Computed values

hexagonal Nb2Mn3Rh (P6_3/mmc); PBEsol; unit-cell volume (12 atoms) 159.2 Å³
orthorhombic Pt2IrGe (Fmmm); LDA; conventional cell volume (32 atoms) 465.5 Å³
tetragonal Ni2W2Si3Ge (P4mm); r2SCAN; volume of the conventional unit cell (8 atoms) 103.7 Å³; volume per atom 12.96 Å³
tetragonal ordered AlP0.8Sb0.2 (I-4); r2SCAN; unit-cell volume 441.2 Å³; number of atoms in the cell 20
rhombohedral RbTlI2 (R3m); PBEsol; unit cell volume (hexagonal axes, Z = 3) 535.7 Å³
InSbSe2 (I4/mcm); LDA; unit cell volume (16 atoms) 397.9 Å³
tetragonal Hf2Au (I4/mmm); BEEF-vdW; unit cell volume 124.6 Å³; number of atoms in the cell 6
monoclinic TaW7 (C2/m); HSE06; cell volume (Z = 2) 256.5 Å³; volume per atom 16.03 Å³
orthorhombic Sr2HfTiO6 (Amm2); PET-MAD-S 1.6 (machine-learned potential); volume of the unit cell 262.6 Å³; number of atoms in the cell 20; volume per atom 13.13 Å³
rhombohedral LiGaTe2 (R3m); PET-OMat-S (machine-learned potential); unit cell volume (hexagonal axes, Z = 3) 369.5 Å³
monoclinic Ba4BiPBr2 (P2/m); r2SCAN+rVV10; cell volume 318.0 Å³; number of formula units Z 1
ZrF2 (P-1); r2SCAN; unit cell volume (18 atoms) 248.2 Å³; volume per atom 13.79 Å³
tetragonal DyRu2Ge2 (I4/mmm); r2SCAN; cell volume 175.5 Å³; number of atoms in the cell 10
orthorhombic BiInO3 (Pnma); r2SCAN; volume of the conventional unit cell (20 atoms) 275.9 Å³
KNi2P2 (C2/m); r2SCAN; unit cell volume (Z = 2) 188.9 Å³
monoclinic Sc2Co3Ge5 (C2/c); r2SCAN; unit cell volume 600.8 Å³; number of formula units Z 4
LuCoC2 (Amm2); MACE-MPA-0 (machine-learned potential); unit-cell volume 92.04 Å³; number of atoms in the cell 8
monoclinic HfMoO5 (C2/m); PBE; unit cell volume (Z = 4) 412.4 Å³; volume per atom 14.73 Å³
Cs6Na2Te (Fm-3m); PBE; volume of the unit cell 3160 Å³; number of atoms in the cell 36
tetragonal Fe2PtNi9 (P4/mmm); EAM (force field); unit cell volume 133.9 Å³; number of atoms in the cell 12
rhombohedral InGaAl2S6 (R3); PBEsol; volume of the conventional unit cell (hexagonal axes) 553.9 Å³; number of formula units Z 3
FeB-type YPt; r2SCAN+rVV10; unit-cell volume 174.2 Å³; number of formula units Z 4
rhombohedral Ga2Al2SbAs3 (R3m); PET-MAD-S 1.6 (machine-learned potential); conventional cell volume (hexagonal axes) 584.0 Å³; number of formula units Z 3
triclinic Mg3Hf4Zr2 (P-1); rev-vdW-DF2 (remark: doubtful: the cell isn't fully relaxed); cell volume V 206.3 Å³; number of atoms in the cell 9; volume per atom 22.92 Å³